DFT results

Li2CdSn (space group F-43m) was studied in optB88-vdW, where its unit cell volume equals 320.8 Å³, its number of atoms in the cell equals 16 and its volume per atom equals 20.05 Å³. RuNi5Sn2 (space group I4/mmm) was studied in DFT (LDA) (remark: doubtful), where its unit cell volume (16 atoms) equals 202.3 Å³ and its volume per atom equals 12.64 Å³. Within DFT-r2SCAN, Tutton salt Tl2Cu(SO4)2·6H2O is found to have a unit cell volume of 676.4 Å³, a number of formula units Z of 2 and a volume per atom of 10.91 Å³. Within DFT-HSE06, W3Sn (space group Pm-3n) is found to have a unit cell volume of 132.5 Å³ and a number of atoms in the cell of 8. BaCaTc2O8 (space group P-3m1) was studied in DFT-r2SCAN, where its unit cell volume equals 224.4 Å³ and its number of formula units Z equals 1. ordered Ga0.5Al0.5As (space group P4/mmm) was studied in PET-OMat-S (machine-learned potential), where its unit cell volume equals 76.36 Å³ and its number of atoms in the cell equals 4. Co2NiGe6 (space group P-3m1) was studied in DFT-PBE, where its unit cell volume (Z = 1) equals 138.4 Å³. rock-salt BaTe was studied in DFT-HSE06, where its unit cell volume equals 349.7 Å³ and its number of atoms in the cell equals 8. Within DFT-PBE, TaNbSe5 (space group I4mm) is found to have a unit cell volume (14 atoms) of 562.0 Å³ and a volume per atom of 40.14 Å³. Within DFT-PBEsol, Sc2InGa2N5 (space group P-1) is found to have a unit cell volume (20 atoms) of 217.2 Å³. Within OFR2, half-Heusler TiPtSn is found to have a unit cell volume of 233.6 Å³ and a number of formula units Z of 4. Within DFT-PBEsol, Si3Bi4 (space group P-43m) is found to have a unit cell volume (Z = 1) of 213.2 Å³. Ir3Si (space group I4/mcm) was studied in DFT-r2SCAN, where its unit cell volume equals 219.4 Å³ and its number of formula units Z equals 4. Within DFT-PBEsol, MgNiH3 (space group Pm-3m) is found to have a unit cell volume (5 atoms) of 36.40 Å³ and a volume per atom of 7.280 Å³. Within DFT-HSE06, MgO (space group Fm-3m) is found to have a unit cell volume of 74.16 Å³ and a number of formula units Z of 4. palmierite-type Sr3V2O8 was studied in DFT-HSE06, where its unit cell volume (hexagonal axes) equals 550.7 Å³ and its number of atoms in the cell equals 39.